DFT results

Formula & Space group & System & Functional & Remark & Result \\
\hline
strontium dioxide (SrO$_{2}$) & Cmcm, no. 63 & +1% biaxial strain in the (001) plane & r2SCAN meta-GGA & - & lowest Γ-point phonon frequency excluding acoustic modes (imaginary reported as negative) 97.88 cm^-1; average electronic part of the relative permittivity 2.641; orientationally averaged refractive index in the long-wavelength limit 1.625 \\
AgAsSe & Pnma, no. 62 & - & the RPA on formation and cohesion (on r2SCAN's orbitals) & - & cohesive energy in the random-phase approximation 2.69 eV/atom \\
Sr$_{3}$In$_{8}$Ga$_{3}$ & Immm, no. 71 & - & r2SCAN meta-GGA & - & (ρλ)_max (worst transport axis) 23.3 ×10⁻¹⁶ Ω m² \\
Ag2CuAsS4 & I-4 & Ag vacancy, site 2c at 0 0.5 0.25, in the growth that favours it most & r2SCAN with HSE06 band edges & - & energy of formation for net charge 0 with the electron chemical potential at the VBM 0.88 eV; energy of formation for net charge -1 with the electron chemical potential at the VBM 0.97 eV \\
LiSr$_{2}$InI$_{6}$ & R3, no. 146 & - & r2SCAN+rVV10 & - & formation enthalpy -1.49 eV/atom \\
Ti$_{2}$CSb & P6$_{3}$/mmc, no. 194 & - & DFT-LDA & - & formation enthalpy -0.79 eV/atom \\
ferroselite (iron diselenide) & - & point defect As$_{Se}$ & r2SCAN with HSE06 band edges & further charges may be stable & photoluminescence linewidth at room temperature for recombination of a conduction-band electron with the defect in charge state 0 0.27 eV \\
LaMnGaO5 & Pbam & temperature: 300, mass of: La, mass: 209.0 & Boltzmann equation in r2SCAN+U, with La's mass set to 209 & - & r2SCAN+U BTE mode-averaged phonon linewidth normalized by frequency at room temperature with mass substitution on one element 1.28 %; interband tunnelling share of the lattice thermal conductivity at room temperature (Boltzmann equation, r²SCAN+U, modified mass for one element) 3.57 %; proportion of heat-carrying phonon scattering caused by 4-phonon interactions at room temperature (Peierls-Boltzmann equation, r2SCAN with a Hubbard U correction, one element assigned a different mass) 2.6 %; mean free path Λ$_{50}$ at which the normalised cumulative κ$_{lat}$ reaches 0.5 (r²SCAN+U BTE, one element's mass modified, T = 300 K) 133.8 nm \\
CeScO$_{2}$Se & P4mm, no. 99 & - & r2SCAN meta-GGA & - & E_above_hull 33 meV atom⁻¹; atomisation energy per atom 6.53 eV/atom; density ρ 5.14 g/cm³ \\
Hf$_{6}$NiSe$_{2}$ & P-62m, no. 189 & - & r2SCAN meta-GGA & - & formation enthalpy -0.66 eV/atom \\
PrAgSn & P6$_{3}$mc, no. 186 & - & r2SCAN meta-GGA & - & ħω_p 1.58 eV; r.m.s. Fermi speed 4.29 ×10⁵ m/s; ρ·λ 103 ×10⁻¹⁶ Ω m²; minimum plasma frequency 1.07 eV; max. plasma freq. 1.78 eV; resistivity scaling figure of merit ρλ for the best axis 85.8 ×10⁻¹⁶ Ω m² \\
NaLiNbBr$_{6}$ & P-31c, no. 163 & - & r2SCAN+rVV10 shifted to the HSE06 gap & - & calculated absorption onset relative to the band gap 0.17 eV; direct absorption onset at α = 10 μm⁻¹ 1.65 eV; direct-transition absorption coefficient α(589 nm) 0.00 per μm; maximum theoretical PV efficiency for a 0.5-micrometer-thick absorber (direct absorption only) 15.5 % \\